DFT results

Crystal	Space group	Theory	Result
TaNbSi3As	Cm	r2SCAN	unit cell volume 201.6 Å³; number of atoms in the cell 12
NiCrF6	R-3	PBE	conventional cell volume (hexagonal axes, 24 atoms) 292.8 Å³
BiOF	P3m1	vdW-DF3-opt2	unit-cell volume (Z = 1) 50.70 Å³; volume per atom 16.90 Å³
Sr3P4	Fdd2	r2SCAN+rVV10	volume of the conventional unit cell 1441 Å³; number of atoms in the cell 56; volume per atom 25.74 Å³
GaAl2As3	P3m1	r2SCAN	volume of the unit cell 274.0 Å³; number of atoms in the cell 12
vanadium(V) oxide (V2O5)	Pnma	r2SCAN+rVV10	volume of the conventional unit cell 346.6 Å³; number of formula units Z 4
Bi4SSeTe4	Pm	rVV10	unit cell volume 333.3 Å³; number of formula units Z 1; volume per atom 33.33 Å³
C7H4BrNO	P21	r2SCAN+D3(BJ)	conventional cell volume (Z = 2) 320.8 Å³
Hf2TcZn	Fm-3m	r2SCAN	volume of the conventional unit cell (16 atoms) 280.5 Å³
Ba2STe	R3m	LDA	unit cell volume (hexagonal axes) 426.8 Å³; number of formula units Z 3; volume per atom 35.57 Å³
Ca2FeO3Br	P4/nmm	r2SCAN+U+rVV10	volume of the unit cell (Z = 2) 215.5 Å³
Li5CN3	R32	r2SCAN	volume of the unit cell (hexagonal axes, 27 atoms) 232.5 Å³
Y2Mn3Si5	Cm	r2SCAN	volume of the conventional unit cell (40 atoms) 629.6 Å³
La3Se4	R-3m	r2SCAN+rVV10	cell volume V (hexagonal axes, 21 atoms) 660.6 Å³; volume per atom 31.46 Å³
(PCl3)(PIBr2Cl2)	Cm	r2SCAN+D4	conventional cell volume 706.0 Å³; number of atoms in the cell 20
Lu2ScAlO6	P4/mmm	PBE	unit-cell volume 114.2 Å³; number of atoms in the cell 10
K2CaTa2O7	I4/mmm	SevenNet-0 (machine-learned potential)	conventional cell volume 350.3 Å³; number of atoms in the cell 24; volume per atom 14.59 Å³
TiIr4Al5	P4/mmm	HSEsol	unit cell volume (Z = 1) 136.4 Å³
TiVFeCo	F-43m	r2SCAN	cell volume V (16 atoms) 201.8 Å³; volume per atom 12.61 Å³
zinc tellurite (ZnTeO3)	P21/c	r2SCAN	unit cell volume 295.2 Å³; number of atoms in the cell 20
trirutile LiFe2F6	P42nm	r2SCAN+U	conventional cell volume (Z = 2) 202.1 Å³; volume per atom 11.23 Å³
Ir3Ga	Pm-3m	r2SCAN	volume of the conventional unit cell 56.92 Å³; number of formula units Z 1
Zr2Ni3	Cmce	r2SCAN	conventional cell volume (Z = 4) 303.6 Å³; volume per atom 15.18 Å³
V2MoZn	P4/nmm	r2SCAN+D3(BJ)	unit cell volume (8 atoms) 111.8 Å³
Sn3GeO8	C2/m	MACE-MPA-0+D3(BJ) (machine-learned potential)	unit-cell volume 278.7 Å³; number of formula units Z 2
CdZnO2	P3m1	PET-OMAD-S+D3(BJ) (machine-learned potential)	cell volume 162.4 Å³; number of formula units Z 3; volume per atom 13.53 Å³
YTaBi2O8	Imm2	r2SCAN	volume of the conventional unit cell 678.4 Å³; number of atoms in the cell 48
MnNiGe	P63/mmc	PBEsol	cell volume V 71.92 Å³; number of formula units Z 2; volume per atom 11.99 Å³
Sn2Pb3Ge5	R3m	PBEsol	cell volume V (hexagonal axes) 912.2 Å³; number of formula units Z 3
Th2Ni3P4	P-4m2	r2SCAN	conventional cell volume 146.2 Å³; number of formula units Z 1
BeZnCd2Se4	P-42m	PET-OMAD-S+D3(BJ) (machine-learned potential)	unit cell volume 181.8 Å³; number of atoms in the cell 8
Co2MnO5(OH)	Pmn21	r2SCAN	cell volume V 160.4 Å³; number of formula units Z 2